Computed values

Q: What does r²SCAN give for Ba24Te15SO72 (P3m1)?
A: The unit cell volume is 1702 Å³ and the number of atoms in the cell is 112.

Q: What does r2SCAN+D3(BJ) give for Al2TeSe (P3m1)?
A: The unit cell volume is 447.1 Å³ and the number of formula units Z is 4.

Task: estimate the r²SCAN result for Mg3CuLuS5 (Cmcm).
Answer: unit cell volume (40 atoms) 720.0 Å³ and volume per atom 18.00 Å³

Task: estimate the r²SCAN result for BaSnNbN3 (I4mm).
Answer: unit cell volume 237.0 Å³ and number of atoms in the cell 12

Q: What does GGA-PBEsol give for zircon (ZrSiO4)?
A: The unit cell volume is 262.2 Å³, the number of atoms in the cell is 24 and the volume per atom is 10.92 Å³.

Task: estimate the GGA-PBEsol result for Au2SrO4 (I4_1/a).
Answer: unit cell volume (28 atoms) 385.7 Å³

Task: estimate the SevenNet-0 (machine-learned potential) result for BiCuTe2 (I-42d).
Answer: unit cell volume (Z = 4) 549.1 Å³

Task: estimate the GGA-PBEsol result for SnO2 (stannic oxide) (P3_121).
Answer: unit cell volume 148.4 Å³, number of formula units Z 3 and volume per atom 16.49 Å³